RbLuZnSe3 [Cmcm]; HSE06; calculated lowest direct bandgap 3.14 eV; calculated energy gap including spin-orbit interaction 3.00 eV
NbO₅P [No. 62]; HSE06; calculated lowest direct bandgap 4.91 eV; calculated energy gap including spin-orbit interaction 4.85 eV
Cl₄O₂Rb₂U [No. 12]; HSE06; calculated lowest direct bandgap 4.07 eV; calculated energy gap including spin-orbit interaction 3.75 eV; calculated SOC-corrected minimum direct gap 3.75 eV
O₆TeW [No. 148]; HSE06; calculated lowest direct bandgap 3.84 eV; calculated energy gap including spin-orbit interaction 3.38 eV; calculated SOC-corrected minimum direct gap 3.84 eV